DFT results

| compound | symmetry | system | theory | remark | result |
|---|---|---|---|---|---|
| MnCo | Pmma, orthorhombic | at 8 GPa | MEAM (force field) | - | softest optical mode frequency at q = 0 (negative if unstable) 133.6 1/cm |
| SrNiZn2 | R3m | on the lattice of SrNiCu2 | PET-OMat-S (machine-learned potential) | - | softest optical mode frequency at q = 0 (negative if unstable) 83.61 1/cm |
| In3AlPAs3 | Pmm2, orthorhombic | - | GGA-PBEsol | - | softest optical mode frequency at q = 0 (negative if unstable) 44.85 1/cm |
| ZrTiPt2Si2 | P-4m2, tetragonal | -4.5% biaxial strain in the (001) plane | GGA-PBEsol | - | softest optical mode frequency at q = 0 (negative if unstable) 103.6 1/cm |
| La2CoSn | R3m | +0.8% biaxial strain in the (11-20) plane | r²SCAN | - | softest optical mode frequency at q = 0 (negative if unstable) 82.55 1/cm |
| w-aluminum nitride | - | -1% uniaxial strain along [0001] | MEAM (force field) | - | softest optical mode frequency at q = 0 (negative if unstable) 203.4 1/cm |
| PbNbP2O8 | C2/m, monoclinic | on the lattice of BaNbP2O8 | r²SCAN | - | softest optical mode frequency at q = 0 (negative if unstable) -57.99 1/cm |
| ZnCuAg4 | C2/m, monoclinic | - | HISS | - | softest optical mode frequency at q = 0 (negative if unstable) 56.80 1/cm |
| AgCuZnGeS4 | I-4, tetragonal | - | PET-MAD-S 1.6 (machine-learned potential) | - | softest optical mode frequency at q = 0 (negative if unstable) 54.86 1/cm |
| Ti3MoCN | Imm2, orthorhombic | - | MACE-MPA-0 (machine-learned potential) | - | softest optical mode frequency at q = 0 (negative if unstable) 136.8 1/cm |
| Hf2ZrTi3N6 | C2/m | -0.8% uniaxial strain along [100] | GGA-PBEsol | - | softest optical mode frequency at q = 0 (negative if unstable) 105.2 1/cm |
| SiSe2 (silicon diselenide) | Ibam, orthorhombic | - | HSE06+D3 | - | softest optical mode frequency at q = 0 (negative if unstable) 41.59 1/cm |
| Au2HPS4 | P1, triclinic | +3% biaxial strain in the (001) plane, other dimensions held | r²SCAN | - | softest optical mode frequency at q = 0 (negative if unstable) 43.90 1/cm; mean high-frequency relative permittivity 4.501; zero-frequency electronic refractive index (directional average) 2.122 |
| ZrPt6Si4 | P-6m2, hexagonal | - | PET-OMat-S (machine-learned potential) | - | softest optical mode frequency at q = 0 (negative if unstable) 25.57 1/cm |
| InAl4PSb4 | I-4, tetragonal | - | PET-MAD-S 1.6 (machine-learned potential) | - | softest optical mode frequency at q = 0 (negative if unstable) 67.07 1/cm |
| K2TeSe3 | Cc, monoclinic | - | r²SCAN | doubtful: it relaxed to a cell whose proportions differ from the given one's by over 8% | softest optical mode frequency at q = 0 (negative if unstable) 35.21 1/cm; mean high-frequency relative permittivity 4.175; zero-frequency electronic refractive index (directional average) 2.043 |
| Cs3SbTe3 | R3m | - | GGA-PBEsol | - | softest optical mode frequency at q = 0 (negative if unstable) 30.24 1/cm |
| Pt3Se4Te2 | P3m1, trigonal | +0.8% uniaxial strain along [11-20] | r2SCAN+D3(BJ) | - | softest optical mode frequency at q = 0 (negative if unstable) 30.53 1/cm |
| Pt7Al | Fm-3m, cubic | - | GGA-PBEsol | - | softest optical mode frequency at q = 0 (negative if unstable) 49.29 1/cm; λ 0.416; electron mean free path (EMFP) at room temperature 5.090 nm |
| WTiSiGe3 | Cm, monoclinic | - | PET-OMAD-S (machine-learned potential) | - | softest optical mode frequency at q = 0 (negative if unstable) 133.5 1/cm |
| BN (boron nitride) | P-6m2, hexagonal | -4.5% uniaxial strain along [1-100] | DFT-LDA | - | softest optical mode frequency at q = 0 (negative if unstable) 46.29 1/cm |
| V4Ni | C2/m, monoclinic | on the lattice of V4Rh | HSE | - | softest optical mode frequency at q = 0 (negative if unstable) 131.0 1/cm |
| TlVF6 | R-3, rhombohedral | - | r²SCAN | - | softest optical mode frequency at q = 0 (negative if unstable) 44.58 1/cm |
| CuF3 | P6322 | -1% biaxial strain in the (10-10) plane | PET-MAD-S 1.6 (machine-learned potential) | - | softest optical mode frequency at q = 0 (negative if unstable) 166.1 1/cm |